Calculated properties

Within GGA-PBEsol, W2GeSiO8 (Cmm2) is found to have a cell volume V (24 atoms) of 235.4 Å³ and a volume per atom of 9.806 Å³.
Within r²SCAN, CuScO (P$\bar{3}$) is found to have a cell volume of 938.9 Å³ and a number of atoms in the cell of 72.